Computed values

1. orthorhombic B$_{2}$AsP (Pna2$_{1}$, no. 33): HSE06 unit cell volume 200.3 Å³, number of formula units Z 4
2. monoclinic C$_{8}$H$_{20}$AsLiO$_{4}$ (C2/c, no. 15): SevenNet-l3i5+D3(BJ) (machine-learned potential) volume of the unit cell 1148 Å³, number of formula units Z 4, volume per atom 8.445 Å³
3. In2SbP (P-4m2): PBE+D3 conventional cell volume (4 atoms) 123.8 Å³, volume per atom 30.95 Å³
4. tetragonal Pb$_{3}$SnSeTe$_{3}$ (P4/mmm, no. 123): PBE conventional cell volume (8 atoms) 267.5 Å³
5. monoclinic GeS$_{2}$O$_{8}$ (C2/m, no. 12): r2SCAN+rVV10 volume of the conventional unit cell (22 atoms) 270.3 Å³
6. monoclinic Lu$_{3}$In$_{2}$P$_{5}$ (C2/m, no. 12): SevenNet-l3i5 (machine-learned potential) conventional cell volume (Z = 2) 424.2 Å³
7. trigonal InGa$_{3}$Al$_{2}$As$_{6}$ (P3m1, no. 156): revPBE+D3(BJ) volume of the conventional unit cell 281.1 Å³, number of atoms in the cell 12, volume per atom 23.43 Å³
8. tetragonal CsAgHgSe$_{2}$ (I-4m2, no. 119): LAK unit cell volume (Z = 2) 312.6 Å³
9. monoclinic AuCl$_{3}$ (auric chloride) (P2$_{1}$/c, no. 14): rev-vdW-DF2 volume of the conventional unit cell (Z = 4) 421.3 Å³, volume per atom 26.33 Å³
10. monoclinic ZrPt$_{2}$S$_{2}$Se$_{4}$ (Cm, no. 8): PET-MAD-S 1.6+D3(BJ) (machine-learned potential) unit cell volume (18 atoms) 389.2 Å³
11. tetragonal Li$_{3}$UO$_{4}$ (I4/mmm, no. 139): OFR2 cell volume 164.6 Å³, number of atoms in the cell 16
12. MgNb3Ir2NiIn2 (Amm2): PBEsol unit-cell volume 293.7 Å³, number of formula units Z 2, volume per atom 16.31 Å³
13. YGe2SbTe5 (P3m1): rVV10 conventional cell volume (9 atoms) 285.2 Å³
14. rhombohedral CdInPSe (R3m, no. 160): PBEsol unit cell volume (hexagonal axes) 319.8 Å³, number of formula units Z 3
15. calcite-type gallium orthoborate: MACE-MPA-0 (machine-learned potential) volume of the unit cell (hexagonal axes) 269.0 Å³, number of formula units Z 6
16. tetragonal Ir$_{4}$Ga$_{3}$Al (P4/mmm, no. 123): LDA unit-cell volume 107.8 Å³, number of formula units Z 1
17. 2H-CuScO2 (P63/mmc): r²SCAN unit-cell volume (Z = 2) 101.7 Å³, volume per atom 12.71 Å³
18. Mo2P3 (C2/m): HSE06 conventional cell volume (20 atoms) 302.9 Å³, volume per atom 15.14 Å³
19. cubic Sr$_{3}$MgO$_{4}$ (Pm-3m, no. 221): rigid-ion Morse (force field) unit cell volume 125.1 Å³, number of atoms in the cell 8, volume per atom 15.63 Å³
20. β-Sn3N4 (P63/m): PBE cell volume (Z = 2) 240.3 Å³
21. orthorhombic CoVWN$_{4}$ (Ima2, no. 46): r²SCAN cell volume 597.0 Å³, number of formula units Z 8, volume per atom 10.66 Å³
22. rhombohedral Sn$_{2}$GeSi (R3m, no. 160): PET-OMat-S (machine-learned potential) volume of the unit cell (hexagonal axes) 348.2 Å³, number of atoms in the cell 12
23. CaZn3Se4 (R3m): HISS+SOC cell volume V (hexagonal axes, Z = 3) 608.9 Å³
24. La2Y2PSbBi2 (P2/m): r²SCAN unit-cell volume 252.4 Å³, number of atoms in the cell 8